Crystal & Space group & Theory & Remark & Energy of mixing from CaMg5Ga2 and CaMg5Al2 in the Immm structure [meV/atom] \\
\hline
AlCaGaMg5 & C2/c, monoclinic & LDA & doubtful: it includes the strain energy of another functional's geometry & 5.037 \\